Crystal	Method	Energy relative to the lonsdaleite phase [meV per atom]
diamond cubic Si	SCC-DFTB (tight binding)	-9.84